Calculated properties

r2SCAN+U run on Sr2Cr2F10·H2O [Cmce] (remark: the magnetic order is undecided) finished: total magnetization per formula unit = 0.00 Bohr magnetons
DFT-r2SCAN run on V3TiN4 [P6_3/mmc] (remark: the magnetic order is undecided) finished: net magnetic moment = 0.6 μB/formula unit
DFT-r2SCAN run on SnMg2SiN4 [I-42m] finished: total spin moment per formula unit = 0.00 μB
DFT (LDA) run on Pt6Fe3Sc2Zr [C2/m] (remark: another spin order may be lower) finished: magnetic moment = 7.40 μB per formula unit
r2SCAN+U+rVV10 run on Co2TlNaCl8 [P-1] finished: magnetic moment per formula unit = 0.00 μB
r2SCAN+D4 run on SiH2S [C2/m] finished: M_tot = 0.00 μB per formula unit
r2SCAN+rVV10 run on AuSBr7 [Cm] finished: total spin moment = 0.00 μB/formula unit
r2SCAN+rVV10 run on AuF2 [Immm] finished: magnetic moment = 0.00 μB per formula unit
DFT-r2SCAN run on PtB [P-3m1] finished: total spin moment = 0.00 μB per formula unit
DFT-r2SCAN run on PtPd2Co2 [I4/mmm] finished: net magnetic moment = 5.17 μB/formula unit
DFT-r2SCAN run on Pd2Rh [P4/nmm] finished: magnetic moment = 0.00 μB/formula unit
DFT-r2SCAN run on Ruddlesden-Popper RuBa2O4 (remark: the magnetic order is undecided) finished: total spin moment = 2.04 μB/formula unit
optB86b-vdW run on PbBaTeIF [P4/nmm] finished: magnetic moment = 0.00 μB/formula unit
r2SCANh run on Al7In8CuO24 [P-6m2] finished: M_tot = 0.00 μB per formula unit
vdW-DF3-opt2 run on 4Hc-TaSe2 [P6_3mc] finished: total spin moment = 0.00 μB/formula unit
r2SCAN+rVV10 run on luzonite AlGa3As4 [P-43m] finished: total magnetic moment = 0.00 μB/formula unit